DFT results

When CsTbZnSe3 (space group No. 63) (at 600 kelvin) is calculated with r²SCAN+rVV10, the lattice thermal conductivity is 0.74 W/(m K), the isotopically pure lattice thermal conductivity is 0.74 W/(m K), the lattice thermal conductivity in 100 nm grains is 0.65 W/(m K), the lattice thermal diffusivity is 0.53 mm²/s, the isochoric heat capacity is 1.38 MJ/(m³ K) and the heat capacity weighted anharmonic linewidth percent of frequency is 4.6.
When BaNi(SeO3)2 (space group No. 15) (at 300 kelvin) is calculated with r²SCAN+U, the lattice thermal conductivity (a) is 1.1 W/(m K), the lattice thermal conductivity (b) is 1.6 W/(m K) and the lattice thermal conductivity (c) is 1.6 W/(m K).
We ran r2SCAN on ordered AgAlSe0.5S1.5 (space group No. 5) (at 300 kelvin) and found that its lattice thermal conductivity is 0.87 W/(m K), its isotopically pure lattice thermal conductivity is 0.87 W/(m K), its lattice thermal conductivity in 100 nm grains is 0.73 W/(m K), its lattice thermal diffusivity is 0.52 mm²/s, its isochoric heat capacity is 1.68 MJ/(m³ K) and its heat capacity weighted anharmonic linewidth percent of frequency is 4.4.
We ran r2SCAN on AgTeO4 (space group No. 14) (at 300 kelvin) and found that its lattice thermal conductivity is 14 W/(m K), its isotopically pure lattice thermal conductivity is 14 W/(m K), its lattice thermal conductivity in 100 nm grains is 8.1 W/(m K), its lattice thermal diffusivity is 5.1 mm²/s, its isochoric heat capacity is 2.68 MJ/(m³ K) and its heat capacity weighted anharmonic linewidth percent of frequency is 1.1.
When InRhF6 (space group R-3) (at 300 K) is calculated with r2SCAN, the lattice thermal conductivity is 8.4 W/(m K), the isotopically pure lattice thermal conductivity is 8.4 W/(m K), the lattice thermal conductivity in 100 nm grains is 5.9 W/(m K), the lattice thermal diffusivity is 3.2 mm²/s, the isochoric heat capacity is 2.61 MJ/(m³ K) and the heat capacity weighted anharmonic linewidth percent of frequency is 2.8.
We ran r2SCAN on NaNbS6 (space group No. 9) (at 300 kelvin) and found that its lattice thermal conductivity (a) is 0.55 W/(m K), its lattice thermal conductivity (b) is 0.55 W/(m K) and its lattice thermal conductivity (c) is 2.0 W/(m K).
When double perovskite Sr2CoNbO6 (space group No. 225) (at 300 kelvin) is calculated with r²SCAN+U, the lattice thermal conductivity is 8.7 W/(m K), the isotopically pure lattice thermal conductivity is 8.7 W/(m K), the lattice thermal conductivity in 100 nm grains is 7.2 W/(m K), the lattice thermal diffusivity is 3.2 mm²/s, the isochoric heat capacity is 2.74 MJ/(m³ K) and the heat capacity weighted anharmonic linewidth percent of frequency is 1.8.
We ran r2SCAN on NdB3O6 (space group No. 15) (at 300 kelvin) and found that its lattice thermal conductivity is 5.9 W/(m K), its isotopically pure lattice thermal conductivity is 6.1 W/(m K), its lattice thermal conductivity in 100 nm grains is 4.7 W/(m K), its lattice thermal diffusivity is 2.6 mm²/s, its isochoric heat capacity is 2.32 MJ/(m³ K) and its heat capacity weighted anharmonic linewidth percent of frequency is 1.6.
When KAs4O6I (space group No. 191) (at 300 kelvin) is calculated with r²SCAN+rVV10, the lattice thermal conductivity is 3.9 W/(m K), the isotopically pure lattice thermal conductivity is 3.9 W/(m K), the lattice thermal conductivity in 100 nm grains is 3.5 W/(m K), the lattice thermal diffusivity is 2.1 mm²/s, the isochoric heat capacity is 1.83 MJ/(m³ K) and the heat capacity weighted anharmonic linewidth percent of frequency is 3.5.
When wakefieldite-(Nd) (NdVO4) (at 300 kelvin) is calculated with r2SCAN, the lattice thermal conductivity is 9.2 W/(m K), the isotopically pure lattice thermal conductivity is 9.3 W/(m K), the lattice thermal conductivity in 100 nm grains is 6.0 W/(m K), the lattice thermal diffusivity is 4.3 mm²/s, the isochoric heat capacity is 2.13 MJ/(m³ K) and the heat capacity weighted anharmonic linewidth percent of frequency is 1.9.
When Sr3CaMnO6 (space group No. 167) (at 300 kelvin) is calculated with r²SCAN+U, the lattice thermal conductivity (a) is 5.7 W/(m K), the lattice thermal conductivity (b) is 5.7 W/(m K) and the lattice thermal conductivity (c) is 8.6 W/(m K).
When TmCuW2O8 (space group No. 13) (at 300 kelvin) is calculated with r2SCAN, the lattice thermal conductivity (a) is 2.4 W/(m K), the lattice thermal conductivity (b) is 1.1 W/(m K) and the lattice thermal conductivity (c) is 1.7 W/(m K).
When Ba3Si4P6 (space group No. 11) (at 300 kelvin) is calculated with r2SCAN, the lattice thermal conductivity is 1.2 W/(m K), the isotopically pure lattice thermal conductivity is 1.2 W/(m K), the lattice thermal conductivity in 100 nm grains is 0.90 W/(m K), the lattice thermal diffusivity is 0.79 mm²/s, the isochoric heat capacity is 1.48 MJ/(m³ K) and the heat capacity weighted anharmonic linewidth percent of frequency is 3.7.
When orthorhombic Ru2Ge3 (at 300 kelvin) is calculated with r2SCAN, the lattice thermal conductivity is 2.7 W/(m K), the isotopically pure lattice thermal conductivity is 2.8 W/(m K), the lattice thermal conductivity in 100 nm grains is 2.0 W/(m K), the lattice thermal diffusivity is 1.1 mm²/s, the isochoric heat capacity is 2.52 MJ/(m³ K) and the heat capacity weighted anharmonic linewidth percent of frequency is 1.6.
We ran r2SCAN on MgGaRhO4 (space group No. 74) (at 600 kelvin) and found that its lattice thermal conductivity (a) is 21 W/(m K), its lattice thermal conductivity (b) is 26 W/(m K) and its lattice thermal conductivity (c) is 18 W/(m K).
We ran r²SCAN+rVV10 on Cs2Gd6N2Te7 (space group C2/m) (at 600 K) and found that its lattice thermal conductivity is 0.56 W/(m K), its isotopically pure lattice thermal conductivity is 0.56 W/(m K), its lattice thermal conductivity in 100 nm grains is 0.50 W/(m K), its lattice thermal diffusivity is 0.46 mm²/s, its isochoric heat capacity is 1.23 MJ/(m³ K) and its heat capacity weighted anharmonic linewidth percent of frequency is 5.2.
We ran r²SCAN+rVV10 on ordered MgTe0.75S0.25 (space group No. 31) (at 300 kelvin) and found that its lattice thermal conductivity (a) is 6.5 W/(m K), its lattice thermal conductivity (b) is 5.9 W/(m K) and its lattice thermal conductivity (c) is 7.4 W/(m K).
When Zn3In2Te6 (space group No. 146) (at 300 kelvin) is calculated with r²SCAN+rVV10, the lattice thermal conductivity is 3.3 W/(m K), the isotopically pure lattice thermal conductivity is 3.4 W/(m K), the lattice thermal conductivity in 100 nm grains is 1.7 W/(m K), the lattice thermal diffusivity is 2.6 mm²/s, the isochoric heat capacity is 1.27 MJ/(m³ K) and the heat capacity weighted anharmonic linewidth percent of frequency is 1.5.
We ran r²SCAN+U on triclinic CoV2O6 (at 600 kelvin) and found that its lattice thermal conductivity (a) is 2.7 W/(m K), its lattice thermal conductivity (b) is 2.7 W/(m K) and its lattice thermal conductivity (c) is 2.8 W/(m K).
When Li2CdSnS4 (space group No. 31) (at 300 kelvin) is calculated with r2SCAN, the lattice thermal conductivity (a) is 7.8 W/(m K), the lattice thermal conductivity (b) is 3.3 W/(m K) and the lattice thermal conductivity (c) is 5.6 W/(m K).
We ran r2SCAN on LiCaAlF6 (space group P-31c) (at 300 K) and found that its lattice thermal conductivity (a) is 4.5 W/(m K), its lattice thermal conductivity (b) is 4.5 W/(m K) and its lattice thermal conductivity (c) is 4.9 W/(m K). Measurements on LiCaAlF6 (P-31c) find a thermal conductivity of 5.5 W/(m K) (single crystal) and a thermal conductivity of 5.1 W/(m K) (colquiriite, single crystal, along c, undoped).
We ran r²SCAN+U on NiV(BO3)2 (space group No. 2) (at 600 kelvin) and found that its lattice thermal conductivity (a) is 7.2 W/(m K), its lattice thermal conductivity (b) is 7.2 W/(m K) and its lattice thermal conductivity (c) is 6.0 W/(m K).
We ran r²SCAN+U on FeAl2TeO8 (space group No. 65) (at 300 kelvin) and found that its lattice thermal conductivity is 39 W/(m K), its isotopically pure lattice thermal conductivity is 40 W/(m K), its lattice thermal conductivity in 100 nm grains is 20 W/(m K), its lattice thermal diffusivity is 13 mm²/s, its isochoric heat capacity is 2.91 MJ/(m³ K) and its heat capacity weighted anharmonic linewidth percent of frequency is 0.65.
We ran r2SCAN on Ca3GaN3 (space group No. 63) (at 600 kelvin) and found that its lattice thermal conductivity is 2.8 W/(m K), its isotopically pure lattice thermal conductivity is 2.8 W/(m K), its lattice thermal conductivity in 100 nm grains is 2.3 W/(m K), its lattice thermal diffusivity is 1.1 mm²/s, its isochoric heat capacity is 2.48 MJ/(m³ K) and its heat capacity weighted anharmonic linewidth percent of frequency is 4.9.